AMSET (on r2SCAN's bands) predicts that BaAg2SnS4 (space group I222) has a mobility of electrons in the photodiode of 47.3 cm²/(V s) and a mobility of holes in the photodiode of 26.1 cm²/(V s).